First-principles data

formula, space group, theory, result
Y₆Co₄NiPd, "I4/mmm, #139", r2SCAN, unit cell volume (24 atoms) 474.1 Å³
VPt, "P4/mmm, #123", PBEsol, unit cell volume (Z = 1) 27.55 Å³
BaLuAgTeS₂, "P2₁/m, #11", r2SCAN+rVV10, unit cell volume (12 atoms) 311.2 Å³
SnHg₃Hf₄O₁₂, "Im-3, #204", MACE-MPA-0 (machine-learned potential), unit cell volume 535.1 Å³; number of formula units Z 2; volume per atom 13.38 Å³
Hg2S, Cmcm, r2SCAN+rVV10, unit cell volume 300.4 Å³; number of atoms in the cell 12
Cu₁₀AlCo, "P-62m, #189", MACE-MPA-0 (machine-learned potential), unit cell volume (12 atoms) 144.7 Å³; volume per atom 12.06 Å³
Bi2O2S, I4/mmm, PBEsol, unit cell volume (10 atoms) 173.7 Å³
ordered Si₀.₅Ge₀.₅, "P6₃/mmc, #194", optB88-vdW, unit cell volume (4 atoms) 77.28 Å³
Fe2CoPb, Cmcm, r2SCAN, unit cell volume (Z = 4) 244.8 Å³
Ga4PN3, P-43m, CHGNet 0.3.0 (machine-learned potential), unit cell volume 114.4 Å³; number of atoms in the cell 8
PaAl₃, "Pm-3m, #221", r2SCAN, unit cell volume (4 atoms) 78.88 Å³
CuAlGe2As4, I-4, r2SCAN+rVV10, unit cell volume 350.6 Å³; number of formula units Z 2
La₂AuGe, "Amm2, #38", r2SCAN, unit cell volume 222.9 Å³; number of atoms in the cell 8; volume per atom 27.86 Å³
ScOs₃B₄, "Pmmn, #59", r2SCAN, unit cell volume (16 atoms) 170.6 Å³; volume per atom 10.66 Å³
bismuth oxyselenide (Bi₂O₂Se), "C2/c, #15", SevenNet-l3i5+D3(BJ) (machine-learned potential), unit cell volume 379.3 Å³; number of atoms in the cell 20
C, Fd-3m, PET-OMAD-S (machine-learned potential), unit cell volume (8 atoms) 44.90 Å³; volume per atom 5.613 Å³
TaNbO₅, "I4mm, #107", PBE, unit cell volume (Z = 2) 268.7 Å³
TlBaNpCl₆, "P-31c, #163", r2SCAN+U, unit cell volume 653.9 Å³; number of formula units Z 2
AgZn2GaO4, I-42m, HISS, unit cell volume (16 atoms) 199.6 Å³
RbCdNiCl₆, "C2, #5", r2SCAN+U+rVV10, unit cell volume 510.3 Å³; number of formula units Z 2
Ba2Y2AsP, Imma, PET-OMAD-S (machine-learned potential), unit cell volume 849.7 Å³; number of formula units Z 4
Cd₃₁SnSe₂₄S₈, "Cm, #8", HSEsol, unit cell volume 3491 Å³; number of formula units Z 2
Sr₃OS₂, "P-3m1, #164", TM, unit cell volume 141.4 Å³; number of formula units Z 1
Rb₅CuSbAs, "R3m, #160", optPBE-vdW, "unit cell volume (hexagonal axes, 24 atoms) 914.6 Å³"
W₂IrPt, "P4/mmm, #123", PBEsol, unit cell volume 59.58 Å³; number of formula units Z 1
RbNiBr3, P63/mmc, r2SCAN+U+rVV10, unit cell volume 284.4 Å³; number of atoms in the cell 10; volume per atom 28.44 Å³
Sc4InN5, I4/m, r2SCAN, unit cell volume 232.6 Å³; number of formula units Z 2
Al₄Se₃SCl₄, "P3m1, #156", PET-MAD-S 1.6+D3(BJ) (machine-learned potential), unit cell volume (Z = 1) 300.5 Å³
wurtzite cuprous chloride, "P6₃mc, #186", PET-OMAD-S (machine-learned potential), unit cell volume 73.85 Å³; number of formula units Z 2
Rh₅NiAl₄, "P4/mmm, #123", PBEsol, unit cell volume 129.5 Å³; number of atoms in the cell 10
Ta₄Si₃Ge, "Cmmm, #65", PBE, unit cell volume 259.8 Å³; number of formula units Z 2
UNiGe, "Pnma, #62", r2SCAN, unit cell volume (12 atoms) 215.0 Å³; volume per atom 17.92 Å³